dhcp copper was studied in r2SCAN+rVV10, where its volume of the conventional unit cell (4 atoms) equals 45.20 Å³.
Within HSE06 hybrid DFT, In2O3 (Pbcn) is found to have a volume of the conventional unit cell (Z = 4) of 245.2 Å³.
Ni$_9$Pt$_2$Co (P$\bar{3}$m1) was studied in PET-OMat-S (machine-learned potential), where its volume of the conventional unit cell (12 atoms) equals 140.4 Å³.
Within DFT (PBEsol), α-molybdenum diboride is found to have a volume of the conventional unit cell of 25.92 Å³, a number of atoms in the cell of 3 and a volume per atom of 8.640 Å³.
barium ditelluride (I4/mmm) was studied in DFT (PBE), where its volume of the conventional unit cell equals 259.4 Å³ and its number of atoms in the cell equals 6.
Al$_7$Nb (Fm$\bar{3}$m) was studied in DFT-LDA, where its volume of the conventional unit cell equals 500.0 Å³ and its number of formula units Z equals 4.
Within r2SCAN meta-GGA, chalcopyrite CuGaS2 (I-42d) is found to have a volume of the conventional unit cell of 297.5 Å³, a number of atoms in the cell of 16 and a volume per atom of 18.59 Å³.
Within r2SCAN meta-GGA, Zn$_4$MgTe$_3$Se$_2$ (P1) is found to have a volume of the conventional unit cell of 269.8 Å³ and a number of formula units Z of 1.